First-principles data

r2SCAN with HSE06 band edges run on tetragonal BaMgAsF [P4/nmm], barium-site lanthanum, under the most favorable growth conditions for the defect (remark: further charges may be stable) finished: midgap formation energy = -0.12 eV
r2SCAN+rVV10 with HSE06 band edges run on tetragonal AgCd2AlTe4 [I-42m], aluminum on the cadmium site, under the most favorable growth conditions for the defect finished: midgap formation energy = 0.44 eV
r2SCAN+rVV10 with HSE06 band edges run on tetragonal MgHgZn2Se4 [I-42m], vacancy on the zinc sublattice, under the most favorable growth conditions for the defect (remark: further charges may be stable) finished: midgap formation energy = 1.43 eV
r2SCAN with HSE06 band edges run on tetragonal Mg3ZnO4 [P4/mmm], oxygen-site nitrogen, Wyckoff 1d, x = 0.5, y = 0.5, z = 0.5, most favourable chemical potentials for this defect finished: midgap formation energy = 2.05 eV
r2SCAN with HSE06 band edges run on monoclinic Na4MgTeO6 [C2], magnesium on the sodium site, 2b lattice site, (x, y, z) = (0, 0.16, 0.5), growth limit where this defect forms most easily (remark: further charges may be stable) finished: midgap formation energy = -0.47 eV
r2SCAN with HSE06 band edges run on AgCuAl2Se4 [I-42m], Co on Cu's site, in the growth that favours it most (remark: further charges may be stable) finished: midgap formation energy = 0.37 eV
r2SCAN+rVV10 with HSE06 band edges run on Mg2Al2S5 [P-3m1], S vacancy, site 1a at 0 0 0, in the growth that favours it most finished: midgap formation energy = 0.77 eV
r2SCAN+rVV10 with HSE06 band edges run on orthorhombic La2CuGaSe5 [Cmc21], gallium on the copper site, under the most favorable growth conditions for the defect (remark: further charges may be stable) finished: midgap formation energy = 0.16 eV